DFT results

crystal; space group; theory; result
Ga2Mg5Sr; Immm; r2SCAN meta-GGA; "volume of the conventional unit cell (Z = 2) 381.9 Å³; volume per atom 23.87 Å³"
Y3TiO6; R3; GGA-PBE; "volume of the conventional unit cell (hexagonal axes) 406.2 Å³; number of formula units Z 3; volume per atom 13.54 Å³"
RhMn5; Amm2; r2SCAN meta-GGA; volume of the conventional unit cell (12 atoms) 171.1 Å³
FrCuO2; Cmcm; GGA-PBEsol; volume of the conventional unit cell (16 atoms) 357.9 Å³
PtSnS; P213; HSE06 hybrid DFT; volume of the conventional unit cell (Z = 4) 230.3 Å³
Hg2PbSeTe2; P3m1; r2SCAN meta-GGA; volume of the conventional unit cell (6 atoms) 220.7 Å³
ordered Mo0.375W0.625; I-4m2; BEEF-vdW; "volume of the conventional unit cell 257.4 Å³; number of atoms in the cell 16"
Ta3Ti2B6; Cmmm; GGA-PBEsol; volume of the conventional unit cell (Z = 2) 224.4 Å³